Within PET-OMat-S (machine-learned potential), La4RuZn in Cmmm is found to have a softest optical mode frequency at q = 0 (negative if unstable) of -26.31 cm-1.
Within DFT (r2SCAN), Ca2Pt3AuAl4 in P-4m2 is found to have a C11 of 132 GPa, a C12 of 78.6 GPa, a C13 of 105 GPa, a C33 of 139 GPa, a C44 of 30.2 GPa and a C66 of 16.3 GPa.
A F dopant on a S site (F_S) in HP2-silicon disulfide (4e (0.41, 0.14, 0.58), under optimal growth conditions for forming this defect) was studied in r2SCAN with HSE06 band edges, where its E_f(q = +1, E_F = E_VBM) equals -0.25 eV, its E_f(q = 0, E_F = E_VBM) equals 1.63 eV and its E_f(q = -1, E_F = E_VBM) equals 4.39 eV.
Within DFT (r2SCAN), Ca3Ce2TiP6 in C2/m is found to have a computed band gap of 0.46 eV.
Within r2SCAN+SOC, Na3CoGa3O8 in R-3m is found to have a MAE/V of 0.076 MJ/m³, a magnetocrystalline anisotropy energy of 0.076 meV per magnetic atom and a μ₀M_spin of 0.07 T.
Within DFT (r2SCAN), YZr2Cu in P4mm is found to have an unscreened intraband plasma energy of 3.12 eV, a minimum unscreened plasma energy over polarizations of 2.03 eV, an energy of the lowest-lying plasmon of 13.47 eV, a plasmonic quality factor −ε_1/ε_2 at 633 nm of 0.37, a solar absorptance of an opaque sample of 38 % and a luminous transmittance of a 10 nm thick film of 29 %.
Within DFT (r2SCAN), AgZnIn2 in R-3m is found to have an electronic DOS at the Fermi energy of 0.29 per eV per atom.
Within DFT (r2SCAN), Sc5CoPd4 in P4/mmm (remark: metallic, and in good metals electrons carry most of the heat) is found to have a K/G of 2.57, a longitudinal speed of sound of 5.12 km/s, a transverse speed of sound of 2.59 km/s, a mean sound velocity v_m of 2.90 km/s, a Debye temperature (Θ_D) of 333 K and a theoretical minimum κ_L of 0.85 W m-1 K-1.
Tc5FeRh2 in Amm2 was studied in DFT (r2SCAN), where its maximum on-site magnetic moment equals 2.56 μ_B, its magnetic polarization J equals 0.00 T, its absolute value of the spin polarization at E_F equals 0.00 % and its ferromagnetic stabilization energy relative to the lowest competing magnetic order equals -67 meV per magnetic atom.
Within DFT (r2SCAN), a MgCu2-type SrPt2(111) slab (terminated by Pt over Sr and, on the other side, terminated by Sr over 3 Pt) is found to have a mean surface excess energy per unit area of 1.21 J/m^2 and a mean tensile surface stress τ (in-plane average) of 2.8 N/m.
AlBN2 in Pmn21 (biaxially strained by -1.5% in the (001) plane) was studied in DFT-PBEsol (remark: without LO-TO splitting), where its highest Γ-point phonon frequency equals 1034 cm-1.
BiCu2O2(AsO4) in Pnma was studied in DFT (r2SCAN), where its average on-site force constant of Bi equals 186 N/m, its average on-site force constant of Cu equals 220 N/m, its average on-site force constant of As equals 729 N/m and its average on-site force constant of O equals 228 N/m.
Ba2Nd2Cu2Ti2O11 in P4/mmm was studied in DFT (r2SCAN), where its bulk modulus equals 147 GPa.
Within DFT (r2SCAN), Mg2Ni6C in P4/mmm is found to have a (ρλ)_max (worst transport axis) of 72.7 ×10⁻¹⁶ Ω m².
Within r2SCAN with HSE06 band edges, Sr vacancy in α-NaFeO2-type SrHfN2 in R-3m (in the growth that favours it most) is found to have a formation energy (E_F = E_g/2) of 2.12 eV.
Within DFT (r2SCAN), Bi2InO4Cl in P4/mmm is found to have a main component V_zz of the EFG tensor at Cl of 1.44 ×10²¹ V/m², a Cl-site field-gradient asymmetry parameter of 0.00, a magnitude of C_Q(Cl) of 2.85 MHz and a Cl NQR frequency ν_NQR (highest line) of 1.43 MHz.
Within N12-SX, MoN2F4 in P-1 is found to have a magnetic moment per atom of 0.29 μB/atom.
Within WC+SOC, Pb2CaNSb in P4/mmm is found to have a N(E) within ~0.2 eV of E_F of 0.360 states/eV per atom.
Within DFT-PBEsol, an As dopant on an Al site (As_Al) (6-fold site) in Cu2Al3 in P-3m1 (1 of 18 replaced) (remark: doubtful) is found to have a ΔE_sub of 0.89 eV.
a Ba2Cu2Cd2S5(001) slab in C2/m (terminated by half a plane of S over S and Ba, from the bulk band edges) was studied in hybrid DFT (HSE06), where its surface ionisation energy equals 6.06 eV.
Within DFT (r2SCAN), MgZn4InAlO8 in R3m is found to have a ρ of 5.34 g cm⁻³, an energy above the convex hull of competing phases of 31 meV per atom and a cohesive energy of 4.53 eV/atom.
Within Boltzmann equation in r2SCAN+U, SrCuCdF7 in P21/c is found to have a wave-like tunneling fraction of the lattice thermal conductivity at 300 K from the Boltzmann transport equation with r2SCAN+U of 52.69 % and a r2SCAN+U BTE mode-averaged phonon linewidth normalized by frequency at 300 K of 6.31 %.
Hole transport in In3SbS6 in P21/m was studied in HSE06+SOC, where its Seebeck coefficient (1e+18 cm⁻³ doping, 600 K) equals 703 μV K⁻¹, its Seebeck coefficient (1e+19 cm⁻³ doping, 600 K) equals 505 μV K⁻¹, its Seebeck coefficient (1e+20 cm⁻³ doping, 600 K) equals 308 μV K⁻¹ and its Seebeck coefficient (1e+21 cm⁻³ doping, 600 K) equals 125 μV K⁻¹.
Within r2SCAN+rVV10, BaGa2Se2S2 in Cccm (at 300 K) is found to have a median heat-carrier speed in the least thermally conductive direction of 1.4 km/s and a median phonon lifetime (heat-carrying modes, minimum-κ direction) of 23 ps.